Calculated properties

With hybrid DFT (HSE06), we obtain for LaSm$_{2}$Te$_{6}$Tl$_{3}$ [C2/m, No. 12] (remark: 4f levels left out) a calculated E$_{g}$ of 1.1 eV.